DFT results

According to N12, C2GeSi3 (I-4m2) has a conventional cell volume of 151.6 Å³ and a number of atoms in the cell of 12.
According to HSE, Ba5Bi2O2 (C2/m) has a conventional cell volume (Z = 2) of 630.8 Å³.
At the DFT-LDA level, Zr4C3P (R-3m) shows a conventional cell volume (hexagonal axes) of 330.7 Å³ and a number of formula units Z of 3.
At the optB86b-vdW level, LiAgB2O4 (I-4) shows a conventional cell volume (16 atoms) of 137.4 Å³.